Simulation summary

Calculations on AlMo₄Ti₅ [P4/mmm, no. 123] with PET-OMAD-S (machine-learned potential) yield a unit-cell volume (Z = 1) of 154.5 Å³ and a volume per atom of 15.45 Å³.

Calculations on 4Hc-tantalum(IV) selenide [P6₃mc, no. 186] with r2SCAN+D3(BJ) yield a unit-cell volume of 264.8 Å³, a number of atoms in the cell of 12 and a volume per atom of 22.06 Å³.

Calculations on Pb₅SSe₂Te₂ [R3m, no. 160] with GGA-PBEsol yield a unit-cell volume (hexagonal axes, 30 atoms) of 891.5 Å³ and a volume per atom of 29.72 Å³.

With GGA-PBEsol, we obtain for Al₆AuNiPt₂ [P3m1, no. 156] a unit-cell volume of 155.9 Å³ and a number of atoms in the cell of 10.

Calculations on KNa3O2 [R-3m] with r2SCAN+rVV10 yield a unit-cell volume (hexagonal axes) of 571.3 Å³, a number of formula units Z of 6 and a volume per atom of 15.87 Å³.

With GGA-PBEsol, we obtain for Al₂InScN₄ [C2/m, no. 12] a unit-cell volume of 161.4 Å³, a number of formula units Z of 2 and a volume per atom of 10.08 Å³.

With r²SCAN, we obtain for Ti5GaAl4 [P4/mmm] a unit-cell volume of 159.4 Å³ and a number of formula units Z of 1.

With SevenNet-0 (machine-learned potential), we obtain for Mg₈As₄Br₃Cl [R3̄m, no. 166] a unit-cell volume (hexagonal axes) of 1091 Å³ and a number of atoms in the cell of 48.

With r2SCAN+D3(BJ), we obtain for CuSiSO2 [Pmc21] a unit-cell volume (Z = 2) of 140.8 Å³.

With MACE-MPA-0 (machine-learned potential), we obtain for Co₃Fe₂Al [P3̄m1, no. 164] a unit-cell volume (6 atoms) of 70.13 Å³.

Calculations on Ga2Cr2VO8 [C2/m] with r2SCAN+U yield a unit-cell volume (26 atoms) of 286.3 Å³.

With r²SCAN, we obtain for CrPt4CoP [P4/mmm] a unit-cell volume (Z = 1) of 102.2 Å³ and a volume per atom of 14.61 Å³.

With SevenNet-0 (machine-learned potential), we obtain for SiSn [F-43m] a unit-cell volume (8 atoms) of 221.7 Å³.

With r²SCAN, we obtain for InAgBa₂O₄ [P4/mmm, no. 123] a unit-cell volume (8 atoms) of 148.7 Å³ and a volume per atom of 18.59 Å³.

Calculations on Al₃CuAgNi₃ [Pmm2, no. 25] with SevenNet-0 (machine-learned potential) yield a unit-cell volume (Z = 1) of 104.7 Å³.

With r2SCAN+SOC, we obtain for Au₂VNb₂ [I4/mmm, no. 139] a unit-cell volume (10 atoms) of 167.3 Å³.

With r²SCAN, we obtain for ZnHg₂KF₈ [P1̄, no. 2] a unit-cell volume of 183.8 Å³ and a number of formula units Z of 1.

Calculations on CdPbSSe [R3m, no. 160] with MACE-MPA-0+D3(BJ) (machine-learned potential) yield a unit-cell volume (hexagonal axes, Z = 3) of 289.2 Å³.

Calculations on quartz-type germanium oxide with MACE-MPA-0+D3(BJ) (machine-learned potential) yield a unit-cell volume of 123.9 Å³, a number of atoms in the cell of 9 and a volume per atom of 13.77 Å³.

Calculations on Al₈Co₂Fe [Immm, no. 71] with r²SCAN yield a unit-cell volume of 299.0 Å³, a number of atoms in the cell of 22 and a volume per atom of 13.59 Å³.

With r2SCAN+U, we obtain for V₃CaO₄ [Cmmm, no. 65] a unit-cell volume of 173.6 Å³ and a number of formula units Z of 2.

With r²SCAN, we obtain for Ag₂ICl [P4/mmm, no. 123] a unit-cell volume of 100.9 Å³, a number of formula units Z of 1 and a volume per atom of 25.22 Å³.

With optB86b-vdW, we obtain for Na4Ba2Pb2Te3 [R-3m] a unit-cell volume (hexagonal axes) of 1157 Å³ and a number of formula units Z of 3.

Calculations on Co₄MgAs₂ [P4₂/mnm, no. 136] with r²SCAN yield a unit-cell volume of 186.6 Å³, a number of atoms in the cell of 14 and a volume per atom of 13.33 Å³.

Calculations on Ag₂KCs₃Sb₂ [Pm, no. 6] with LDA yield a unit-cell volume of 291.7 Å³, a number of formula units Z of 1 and a volume per atom of 36.46 Å³.

With r2SCAN+U, we obtain for V₄SrO₁₀ [P1̄, no. 2] a unit-cell volume of 385.5 Å³ and a number of atoms in the cell of 30.

Calculations on InRbS₂ [I4/mcm, no. 140] with optB88-vdW yield a unit-cell volume (16 atoms) of 445.5 Å³.

With PET-MAD-S 1.6 (machine-learned potential), we obtain for In₂Te [Fmm2, no. 42] a unit-cell volume of 393.9 Å³, a number of formula units Z of 4 and a volume per atom of 32.83 Å³.

With rev-vdW-DF2, we obtain for Re₃S₅Se [P3m1, no. 156] (remark: doubtful: it relaxed to a cell whose proportions differ from the given one's by over 8%) a unit-cell volume (Z = 1) of 160.3 Å³.

With PET-OMAD-S (machine-learned potential), we obtain for Hg4S3Te [R3m] a unit-cell volume (hexagonal axes) of 658.2 Å³ and a number of formula units Z of 3.

With r2SCAN+rVV10, we obtain for HoPr₂Na₃Se₆ [C2/m, no. 12] a unit-cell volume (24 atoms) of 635.5 Å³.

Calculations on NaSrAg2As2 [P-3m1] with r²SCAN yield a unit-cell volume of 141.7 Å³ and a number of formula units Z of 1.